Calculated properties

HSEsol+SOC gives SrLiSn (space group P-6m2) a density of states within about 0.4 eV of the Fermi level of 0.207 states/eV per atom. r²SCAN predicts that PuPd2Si2 (space group I4/mmm) (remark: not the ground state) has a formation energy of -0.9 eV per atom. r2SCAN with HSE06 band edges gives N_O in Li4UO5 (space group I4/m, no. 87) (site 2b at 0 0 0.5, in the growth that favours it most) a formation energy with Fermi level in mid gap of 3.02 eV. r²SCAN gives Y5Mg4Ga (space group P4/mmm, no. 123) a volume of 27 Å³ per atom. r2SCAN+U gives Sr3FeGe2O9 (space group P-3m1, no. 164) a site moments (Fe) of 3.63 μB. r2SCAN+rVV10 gives amorphous Zr58Ta36Ti6 oxide (remark: a learned potential made the glass) a Cahill-Pohl minimum thermal conductivity at 300 K of 0.94 W/(m K), a Cahill-Pohl minimum thermal conductivity at high temperature of 1.0 W/(m K), a longitudinal speed of sound of 4.99 km/s and a transverse speed of sound of 2.64 km/s. r²SCAN gives NbRhGa (space group P-62m) an interband ε2 (3 eV) of 18 and an interband ε2 (5 eV) of 14. r²SCAN gives TaGa7 (space group P4/mmm, no. 123) (no spin) a density of 7.46 g/cm³, a cohesive energy of 3.50 eV/atom and a states at Fermi level of 0.243 per eV per atom. HSE06+SOC predicts that electrons in BiGaO3 (space group R3c) has a Seebeck coefficient at 600 K (doping 1e+18 per cm³) of -627 μV/K, a Seebeck coefficient at 600 K (doping 1e+19 per cm³) of -429 μV/K, a Seebeck coefficient at 600 K (doping 1e+20 per cm³) of -236 μV/K and a Seebeck coefficient at 600 K (doping 1e+21 per cm³) of -81 μV/K. r²SCAN gives a (010)-oriented surface of Hg8Cd7TiO16 (space group C2/m, no. 12) a surface energy of 0.6 J/m². r²SCAN predicts that KAcCu2H6 (space group C2/c, no. 15) has an electron density of states mass of 0.61 m_e, an effective density of conduction states at 300 K of 1.2e+19 per cm³, a distance to the next conduction band of 0.60 eV, a hole mass of 1.0 m_e, a hole density of states mass of 1.0 m_e and an effective density of valence states at 300 K of 2.6e+19 per cm³. r2SCAN+rVV10 gives Ba4InBi4 (space group P42/nmc) a mean Bader basin volume (Ba) of 31.9 Å³, a mean Bader basin volume (In) of 24.9 Å³ and a mean Bader basin volume (Bi) of 57.8 Å³.